1. TiIrGe in #62, partner: Ru(0001), face: (0 1 0): a learned potential, on a structure that it relaxed and DFT didn't work of adhesion to Ru(0001) from a machine-learning potential (structure relaxed with the potential, not with DFT) 4.98 J m-2, wetting ratio with Ru(0001) from a machine-learned potential (structure relaxed with that potential, not with DFT) 0.765, specific interfacial energy with the (0001) face of ruthenium from an ML force field (geometry optimised by the force field rather than DFT) 0.90 J m-2